Simulation summary

a (110)-oriented tetragonal MgSc3Ru2 surface (P4/mmm) (9.1 Å slab) was studied in r2SCAN (remark: doubtful), where its density of states within about 0.2 eV of the Fermi energy equals 0.797 states/eV per atom. Sb2InSn (P4/mmm) (-3% biaxial strain in the (001) plane, other dimensions held) was studied in r2SCAN (remark: doubtful: the k-mesh, or the interpolation on it, may be too coarse), where its density of states within about 0.2 eV of the Fermi energy equals 0.439 states/eV per atom and its average Fermi velocity equals 9.766 10⁵ m/s. cubic TiOsFeAl (F-43m) (under biaxial strain of +1.2% in the (001) plane) was studied in LDA, where its density of states within about 0.2 eV of the Fermi energy equals 0.914 states/eV per atom, its average Fermi velocity equals 2.701 10⁵ m/s, its spin polarization around the Fermi energy equals -31.56 %, its largest on-site spin moment equals 0.621 Bohr magnetons, its spin-orbit-induced magnetic anisotropy energy (positive for an easy axis) equals -0.074 meV per atom and its MCA energy density (+ easy axis, − easy plane) equals -0.918 MJ/m³. Zr3Cd3Cu2 (P-62m) (on the lattice of Zr3Au3Cu2) was studied in PBEsol, where its density of states within about 0.2 eV of the Fermi energy equals 1.113 states/eV per atom. Within PBEsol, the (100) surface of RbCuF3 (I4/mcm) (11.8 Å film) is found to have a density of states within about 0.2 eV of the Fermi energy of 0.250 states/eV per atom. Within LDA+SOC, tetragonal Hf2Ir (P4/mmm) is found to have a density of states within about 0.2 eV of the Fermi energy of 0.856 states/eV per atom. Within optB88-vdW, orthorhombic BaPtAu4 (Cmmm) (at 2 gigapascals) is found to have a density of states within about 0.2 eV of the Fermi energy of 0.296 states/eV per atom. Within r²SCAN+SOC, cubic YAu2Cd (Fm-3m) is found to have a density of states within about 0.2 eV of the Fermi energy of 0.461 states/eV per atom. gamma-titanium monoaluminide (P4/mmm) (+3% [110]/[001] shear strain) was studied in PBEsol, where its density of states within about 0.2 eV of the Fermi energy equals 0.915 states/eV per atom, its average Fermi velocity equals 3.659 10⁵ m/s, its strain energy equals 5.346 meV per atom and its stress in shear equals 3.612 GPa. rhombohedral Ag6Cu (R-3) was studied in r²SCAN+SOC, where its density of states within about 0.2 eV of the Fermi energy equals 0.256 states/eV per atom. Within r2SCAN, tetragonal SrAu2MgSn (I-4m2) is found to have a density of states within about 0.2 eV of the Fermi energy of 0.525 states/eV per atom, an isotropically averaged Drude plasma energy of 5.008 eV, an in-plane Drude plasma frequency of 4.995 eV, an ω_p ∥ c of 5.034 eV, a direction-averaged ρλ of 13.95 10⁻¹⁶ Ω m² and a ρλ figure of merit for basal-plane transport of 13.13 10⁻¹⁶ Ω m². Within MGGAC, Mg4Sc5Rh (P4/mmm) (remark: doubtful) is found to have a density of states within about 0.2 eV of the Fermi energy of 0.669 states/eV per atom.